Calculated properties

At the PET-OMAD-S (machine-learned potential) level, TiMo3 [Immm] shows a unit cell volume (Z = 2) of 122.1 Å³.
According to r2SCAN, CuMnS2 [R3m] has a cell volume V (hexagonal axes, Z = 3) of 226.9 Å³.
According to PET-OMat-S (machine-learned potential), Ni3Ag7 [C2/m] has a conventional cell volume (20 atoms) of 312.1 Å³.
According to PET-OMAD-S (machine-learned potential), Y2HfN3 [I4/mmm] has a unit-cell volume of 157.8 Å³ and a number of atoms in the cell of 12.
At the PET-OMat-S (machine-learned potential) level, UCu2P2O10 [C2/m] shows a unit cell volume of 407.3 Å³, a number of atoms in the cell of 30 and a volume per atom of 13.58 Å³.
At the r²SCAN+rVV10 level, Zn2GeS4 [I-42m] shows a unit cell volume (Z = 2) of 291.5 Å³ and a volume per atom of 20.82 Å³.
At the HSE06 level, MnCo2Pb [Fm-3m] (remark: doubtful) shows a unit cell volume (Z = 4) of 264.6 Å³ and a volume per atom of 16.54 Å³.
According to r2SCAN, BaPd2As2 [I4/mmm] has a unit cell volume of 424.4 Å³, a number of atoms in the cell of 20 and a volume per atom of 21.22 Å³.
According to HSE06, TaWRu4Ag2 [C2/m] has a conventional cell volume of 235.8 Å³ and a number of formula units Z of 2.
At the r2SCAN level, YSbTe [P4/nmm] shows a unit cell volume (6 atoms) of 169.9 Å³.
At the PBEsol level, cubic BaZrO3 [Pm-3m] shows a unit cell volume (5 atoms) of 73.17 Å³ and a volume per atom of 14.63 Å³.
At the r2SCAN level, CdRh2 [Fd-3m] shows a unit-cell volume of 388.7 Å³ and a number of formula units Z of 8.
At the r2SCAN level, Ag4InGa [Cmcm] shows a volume of the conventional unit cell of 434.0 Å³ and a number of formula units Z of 4.
According to r2SCAN, La3Al2Ge2 [Immm] has a unit-cell volume of 367.2 Å³, a number of atoms in the cell of 14 and a volume per atom of 26.23 Å³.
According to MACE-MPA-0+D3(BJ) (machine-learned potential), Al2S3 [Cc] has a unit cell volume of 423.8 Å³ and a number of formula units Z of 4.
According to PET-OMAD-S+D3(BJ) (machine-learned potential), NaLiSe2 [P63/mmc] has a unit cell volume of 161.5 Å³, a number of formula units Z of 2 and a volume per atom of 20.19 Å³.
At the PBE+D3(BJ) level, NbMo3S4Se4 [Pm] shows a unit-cell volume (Z = 1) of 225.8 Å³.
At the PBEsol level, CoIrSb2P2 [Pc] shows a conventional cell volume of 206.7 Å³, a number of formula units Z of 2 and a volume per atom of 17.22 Å³.
At the r2SCAN level, Zr2Nb4C3As3 [C2/c] shows a cell volume V of 719.0 Å³ and a number of atoms in the cell of 48.
At the PET-OMat-S (machine-learned potential) level, Ru4GeSn [P-6] shows a unit cell volume (18 atoms) of 284.2 Å³ and a volume per atom of 15.79 Å³.
At the r²SCAN-L level, Mg4PtCu3 [P4/mmm] shows a unit cell volume of 122.8 Å³ and a number of formula units Z of 1.
According to mBEEF, ZrTiMn4 [F-43m] (remark: doubtful) has a unit-cell volume of 332.0 Å³ and a number of formula units Z of 4.
At the MACE-MPA-0 (machine-learned potential) level, Sc3HfZr2FeTe2 [Pm] shows a conventional cell volume (9 atoms) of 193.5 Å³.
According to r2SCAN, Sr2ScVO6 [Fm-3m] has a cell volume V (Z = 4) of 488.8 Å³.
According to r2SCAN, Sr3Ru4Sn4 [I-43m] has a unit cell volume of 534.8 Å³ and a number of atoms in the cell of 22.
At the WC level, AgSnCl3 [P1] shows a unit-cell volume (Z = 1) of 151.0 Å³.
At the LDA level, InGaS2 [I4/mcm] shows a unit-cell volume of 344.5 Å³ and a number of formula units Z of 4.
At the PBEsol level, cubic perovskite CsCdCl3 shows a unit cell volume (Z = 1) of 140.3 Å³.
According to r2SCAN, Pd3Se [Cmcm] has a volume of the conventional unit cell (16 atoms) of 266.6 Å³.
At the r2SCAN level, TlCdB5O10 [P21/c] shows a unit-cell volume (Z = 4) of 647.4 Å³.
According to PBEsol, Lu2InSn3O6 [C2/m] has a volume of the unit cell (Z = 2) of 389.5 Å³ and a volume per atom of 16.23 Å³.
According to PBEsol, MgCdZn2Se4 [Cm] has a unit cell volume of 396.1 Å³ and a number of formula units Z of 2.